At the r²SCAN level, tetragonal HfRu$_{2}$Sb$_{2}$Zr (space group P$\bar{4}$m2) (+2.4% uniaxial strain along [110]) shows a density of states within about 0.2 eV of the Fermi energy of 1.255 states/eV per atom, an E$_{strain}$ of 5.670 meV per atom and a uniaxial stress σ (positive in tension) of 3.555 GPa. At the DFT-LDA level, rhombohedral BiIn$_{3}$S$_{2}$Te$_{4}$ (space group R3m) (on the lattice of BiSc3S2Te4) shows a density of states within about 0.2 eV of the Fermi energy of 0.226 states/eV per atom. According to vdW-DF3-opt2, orthorhombic Cu$_{3}$HfZr (space group Cmcm) has a density of states within about 0.2 eV of the Fermi energy of 0.711 states/eV per atom. At the r²SCAN level, orthorhombic La$_{2}$Ni$_{3}$ (space group Cmce) (-1% uniaxial strain along [001]) shows a density of states within about 0.2 eV of the Fermi energy of 0.827 states/eV per atom, an E$_{strain}$ of 0.213 meV per atom and a uniaxial stress σ (positive in tension) of -0.322 GPa. According to optB88-vdW, the monoclinic Ca$_{2}$Cu$_{9}$Sr(100) surface (space group C2/m) (4.2 Å film) (remark: doubtful: the k-mesh, or the interpolation on it, may be too coarse) has a density of states within about 0.2 eV of the Fermi energy of 0.340 states/eV per atom. At the DFT-LDA level, monoclinic Ta$_{7}$Ti$_{3}$ (space group C2/m) shows a density of states within about 0.2 eV of the Fermi energy of 1.707 states/eV per atom. At the GGA-PBEsol level, Lu4CuIn3 (space group P4/mmm) shows a density of states within about 0.2 eV of the Fermi energy of 0.692 states/eV per atom. At the optPBE-vdW level, triclinic Ag$_{5}$AlPd (space group P1) (at 8 GPa) shows a density of states within about 0.2 eV of the Fermi energy of 0.298 states/eV per atom. At the GGA-PBEsol level, CaPdSn6 (space group P4/mmm) shows a density of states within about 0.2 eV of the Fermi energy of 0.515 states/eV per atom. At the HSE level, AlB2-type B$_{2}$Zr shows a density of states within about 0.2 eV of the Fermi energy of 0.082 states/eV per atom. At the DFT-LDA level, trigonal GaIn$_{2}$NSb$_{2}$ (space group P3m1) (+3% biaxial strain in the (11-20) plane, other dimensions held) shows a density of states within about 0.2 eV of the Fermi energy of 0.236 states/eV per atom, an E$_{strain}$ of 18.51 meV per atom and a mean biaxial stress (tension positive) of 3.621 GPa. At the r²SCAN level, orthorhombic AsBiMo (space group Cmc2$_{1}$) shows a density of states within about 0.2 eV of the Fermi energy of 0.545 states/eV per atom. According to r2SCAN+D3(BJ), trigonal Mo$_{2}$S$_{5}$SeV (space group P3m1) has a density of states within about 0.2 eV of the Fermi energy of 0.133 states/eV per atom, a spin polarization P close to the Fermi level of -62.37 % and a largest local magnetic moment (spin contribution) of 0.944 μ_B. At the r²SCAN level, L10 AuCu (space group P4/mmm) (-2.4% uniaxial strain along [001]) shows a density of states within about 0.2 eV of the Fermi energy of 0.288 states/eV per atom. According to r2SCAN-L, Si3C (space group C2/m) (+1.5% biaxial strain in the (001) plane) has a density of states within about 0.2 eV of the Fermi energy of 0.248 states/eV per atom. At the r2SCAN+rVV10 level, tetragonal Cu$_{4}$Si (space group I4/m) (+2.25% uniaxial strain along [001], other dimensions held) shows a density of states within about 0.2 eV of the Fermi energy of 0.253 states/eV per atom, an E$_{strain}$ of 3.783 meV per atom and a uniaxial stress σ (positive in tension) of 4.653 GPa. According to r2SCAN+SOC, the orthorhombic BaCu$_{2}$Si(100) surface (space group Pmmn) (12.5 Å film) (remark: doubtful) has a density of states within about 0.2 eV of the Fermi energy of 0.303 states/eV per atom. At the GGA-PBEsol level, cubic Cr$_{6}$InSi (space group Pm$\bar{3}$) (-1% biaxial strain in the (001) plane) shows a density of states within about 0.2 eV of the Fermi energy of 0.616 states/eV per atom, an E$_{strain}$ of 3.638 meV per atom and a mean biaxial stress (tension positive) of -4.691 GPa. At the revTPSS level, rock-salt InN (space group Fm$\bar{3}$m) shows a density of states within about 0.2 eV of the Fermi energy of 0.040 states/eV per atom. At the vdW-DF-cx level, tetragonal Cr$_{5}$Ga$_{2}$Ti (space group P$\bar{4}$m2) shows a density of states within about 0.2 eV of the Fermi energy of 0.809 states/eV per atom. According to r2SCAN+rVV10, orthorhombic IrMg$_{3}$Rh$_{2}$ (space group Cmmm) has a density of states within about 0.2 eV of the Fermi energy of 0.626 states/eV per atom. At the TPSS level, CaYCuAg (space group F-43m) (on the lattice of CaYAuAg) shows a density of states within about 0.2 eV of the Fermi energy of 0.764 states/eV per atom and an avg. Fermi velocity v$_{F}$ of 5.129 10⁵ m/s. According to r2SCAN+SOC, Hf4ZrRh (space group P4/mmm) has a density of states within about 0.2 eV of the Fermi energy of 0.946 states/eV per atom. At the AM05 level, tetragonal Ag$_{9}$Cu (space group P4/m) (-3% biaxial strain in the (100) plane) shows a density of states within about 0.2 eV of the Fermi energy of 0.266 states/eV per atom.